Simulation summary

## Tl3CuSn2S6 (P6_3, #173)
DFT-r2SCAN results
calculated minimum direct band gap: 0.52 eV

## LiCa10Al (I4/mmm, #139)
DFT-r2SCAN results
formation energy from the elements: -0.04 eV atom⁻¹

## Mo3Re (Fm-3m, #225)
DFT-r2SCAN results
net magnetization: 0.00 μB per atom

## Mn2NiAl (P4/mmm, #123)
DFT-PBE results
volumetric mass density: 6.83 g/cm^3
ΔE vs. competing phases: 99 meV atom⁻¹
E_coh: 4.23 eV atom⁻¹
N(EF): 0.96 per eV per atom

## NbOBr2 (C2, #5)
HSE06+D3 results
net magnetization: 0.00 μB per atom

## HfSnS4 (C2/m, #12), two-dimensional structure, 1L
PBE+D3(BJ) results
cleavage energy: 0.34 J/m²

## SiC (Cm, #8), substitutional Al on the Si site (site 5 of 5), 1 in every 15 substituted
GFN1-xTB (tight binding) results
remark: doubtful: this method may have relaxed the cell to another structure than the given one
density of electronic states g(E) within roughly 0.4 eV on either side of the Fermi level: 0.153 states/eV per atom

## K2PoTe2 (Cmce)
r2SCAN+rVV10 results
volumetric mass density: 4.89 g/cm^3
ΔE vs. competing phases: -30 meV atom⁻¹
E_coh: 2.71 eV atom⁻¹